rhombohedral K2PbSnO3 [R3m]; hybrid DFT (HSE06); V/N: 22.3 A^3/atom